DFT results

When C12H13BN8 (space group P21) is calculated with r2SCAN+rVV10, the bulk over shear modulus is 1.93, the longitudinal sound speed is 4.06 km/s, the transverse sound speed is 2.25 km/s, the mean sound speed is 2.51 km/s, the Debye temperature is 355 K and the minimum lattice thermal conductivity is 1.1 W/(m K).

When CdHgTiSe4 (cadmium mercury titanium selenide) (space group I-4) is calculated with PBEsol+DMFT, the largest lasting moment of a d shell in the paramagnet is 0.000 μB and the largest instantaneous moment of a d shell is 1.485 μB.

We ran r2SCAN+rVV10 on Rb3PaV2Te6 (space group C2/m) and found that its volume is 33 Å³/atom.

We ran HSE06 + spin-orbit coupling on electron transport in Sr3LaP3 (strontium lanthanum phosphide) (space group P213) and found that its highest power factor over relaxation time (300 K) is 12 ×10¹⁰ W/(m K² s), its highest power factor over relaxation time (600 K) is 27 ×10¹⁰ W/(m K² s) and its highest power factor over relaxation time (900 K) is 33 ×10¹⁰ W/(m K² s).

We ran HSE06 on Si4GeSn3 (space group Pmm2) (+1.6% (010) biaxial strain, out-of-plane dimension fixed) and found that its lowest optical phonon at the zone centre (negative if imaginary) is 71.71 cm⁻¹.

We ran DD-RSH-CAM on CsNa2CuS2 (cesium sodium copper sulfide) (space group I4/mmm) and found that its theoretical band gap is 4.5 eV.

We ran r²SCAN on Mo2Cr (space group Cmcm) and found that its theoretical band gap is 0.0 eV.

When Mg on Al's site in Mg2Al4Si5O18 (space group Cccm) (site 8k at 0.25 0.25 0.25) is calculated with r2SCAN with HSE06 band edges (remark: further charges may be stable), the transition level above valence band (0/-1) is 2.12 eV and the transition level below conduction band (0/-1) is 4.60 eV.